Computed values

Crystal; Theory; Remark; Result
film of cubic BaF2(110) on tetragonal GeO2(110); r²SCAN+rVV10; -; "work of separation 0.831 J/m²; shortest distance across 1.80 Å; interface dipole -2.42 eV"
film of hexagonal MoP(0001) on trigonal Ge2As2Te5(0001); r²SCAN+rVV10; this method failed a lab check: work of separation; work of separation 2.88 J/m²
film of cubic NaCl(100) on rhombohedral NaInS2(10-14); r²SCAN+rVV10; -; "work of separation 0.595 J/m²; shortest distance across 2.78 Å; interface dipole -0.425 eV"
film of cubic Pt(110) on hexagonal Sc5Si3(0001), lattice match 2; r²SCAN+rVV10; -; "work of separation 5.84 J/m²; shortest distance across 2.34 Å; contact potential 2.99 eV"